First-principles data

rhombohedral SrTl2Po2 (R-3m, no. 166) / r2SCAN+rVV10 / hull distance 20 meV atom⁻¹ / atomization energy per atom 3.13 eV atom⁻¹ / D_calc 8.04 g cm⁻³ / energy of formation including the spin-orbit interaction -0.730 eV atom⁻¹